GeInLaZn₂ in Imm2, No. 44 by r²SCAN → cell volume V (10 atoms) 212.4 Å³
BaSr2O3 in C2/c by r²SCAN → cell volume V (Z = 4) 444.9 Å³
AsCsKLi₄P in Pmm2, No. 25 by HSE → cell volume V 195.4 Å³, number of formula units Z 1
Pt₃Si in Pm3̄m, No. 221 by vdW-DF-C09 → cell volume V (Z = 1) 58.38 Å³
B₆Be in C2/m, No. 12 by GGA-PBE → cell volume V (28 atoms) 194.3 Å³, volume per atom 6.940 Å³
Ca₂O₃V in P3̄m1, No. 164 by r2SCAN+U+rVV10 → cell volume V 73.02 Å³, number of atoms in the cell 6
F₂HP in P2₁2₁2₁, No. 19 by DFT-LDA → cell volume V 173.1 Å³, number of formula units Z 4, volume per atom 10.82 Å³
O₄PbPt in P2₁/m, No. 11 by HSE → cell volume V 157.3 Å³, number of formula units Z 2